Crystal & Space group & Functional & Unit cell volume (8 atoms) [Å³] & Volume per atom [Å³] \\
\hline
Hf2Ni3Rh3 & Pmmm & r2SCAN & 111.6 & 13.95 \\